Task: estimate the HSE06 result for BaSiF$_6$ (No. 166).
Answer: net moment 0.00 μB/formula unit

Q: What does r2SCAN give for RbSrSi2NH6F22 (P1)?
A: The net moment is 0.00 μB/formula unit.

Q: What does r2SCAN give for hexagonal Y2Fe17 (P63/mmc)?
A: The net moment is 42.92 μB/formula unit.

Q: What does r2SCAN give for Zn$_2$Ga$_3$MoO$_8$ (No. 95)?
A: The net moment is 0.00 μB/formula unit.

Task: estimate the PBE result for orthorhombic YNiO$_3$ perovskite.
Answer: net moment 1.0 μB/formula unit

Q: What does r2SCAN give for ScNiAl (No. 74)?
A: The net moment is 0.00 μB/formula unit.

Task: estimate the HSEsol result for Ba$_{12}$Mn$_{23}$BeP$_{24}$ (No. 23) (remark: the magnetic order is undecided).
Answer: net moment 5.00 μB/formula unit

Q: What does r2SCAN give for BaB$_4$O$_7$ (No. 62)?
A: The net moment is 0.00 μB/formula unit.